Simulation summary

crystal & space group & functional & result \\
\hline
TaCu5 & #123 & r2SCAN & conventional cell volume (Z = 1) 75.57 Å³ \\
FeB-type zirconium monogermanide & - & PET-MAD-S 1.6 (machine-learned potential) & conventional cell volume (Z = 4) 151.4 Å³; volume per atom 18.92 Å³ \\
Ti2B2N & R-3m & r2SCAN+rVV10 & conventional cell volume (hexagonal axes, Z = 3) 133.5 Å³; volume per atom 8.900 Å³ \\
orthorhombic silicon(IV) sulfide & - & HSE06+D3 & conventional cell volume 278.5 Å³; number of formula units Z 4 \\
zinc-blende GaAs & F-43m & PBEsol & conventional cell volume (8 atoms) 181.2 Å³ \\
cobalt metal & #225 & PET-OMat-S (machine-learned potential) & conventional cell volume (4 atoms) 43.47 Å³; volume per atom 10.87 Å³ \\
LaNi2Ge2 & #139 & r2SCAN & conventional cell volume 173.3 Å³; number of atoms in the cell 10; volume per atom 17.33 Å³ \\
MnWB2 & #38 & PET-OMat-S (machine-learned potential) & conventional cell volume (8 atoms) 76.18 Å³ \\
Be3Al2Si5C8 & #156 & r2SCAN & conventional cell volume 173.5 Å³; number of formula units Z 1 \\
alpha′-Ag3In & - & PBEsol & conventional cell volume (4 atoms) 70.96 Å³; volume per atom 17.74 Å³ \\
PbSnSTe & #59 & PET-MAD-S 1.6 (machine-learned potential) & conventional cell volume (8 atoms) 238.2 Å³ \\
NiSbS & P213 & PBEsol & conventional cell volume (Z = 4) 200.9 Å³ \\
Be2Cd3STe4 & #160 & PBEsol & conventional cell volume (hexagonal axes, Z = 3) 823.1 Å³ \\
Pr8Ni4O17 & #5 & r2SCAN+U & conventional cell volume 743.6 Å³; number of formula units Z 2 \\
LiN3 & I4/mcm & r2SCAN & conventional cell volume (16 atoms) 168.4 Å³ \\
HfTcRuSb & #129 & r2SCAN+rVV10 & conventional cell volume 131.1 Å³; number of formula units Z 2 \\
RbTlI2 & #166 & r2SCAN+rVV10 & conventional cell volume (hexagonal axes) 544.4 Å³; number of formula units Z 3; volume per atom 45.37 Å³ \\
AgTlI2 & I4/mcm & HSE06 & conventional cell volume 563.0 Å³; number of atoms in the cell 16 \\
TaNbP2 & #7 & PBEsol & conventional cell volume 124.0 Å³; number of formula units Z 2 \\
magnesium disulfate & #4 & PBE & conventional cell volume (Z = 2) 285.2 Å³; volume per atom 14.26 Å³ \\
Au3Mg & Pm-3m & PET-OMat-S (machine-learned potential) & conventional cell volume 71.12 Å³; number of formula units Z 1; volume per atom 17.78 Å³ \\
CoNiZn2 & #123 & vdW-DF-cx & conventional cell volume 45.90 Å³; number of formula units Z 1 \\
Na2InPb & #47 & PBEsol & conventional cell volume 106.4 Å³; number of formula units Z 1 \\
YIrH6 & #166 & PET-OMat-S (machine-learned potential) & conventional cell volume (hexagonal axes, 24 atoms) 202.5 Å³; volume per atom 8.436 Å³ \\